Computed values

KCd2AcF8 (I-4m2, no. 119) by HSE06 => calculated band gap E_g 6.36 eV
NpTe3 (Cmcm) by r²SCAN+rVV10 => calculated band gap E_g 0.00 eV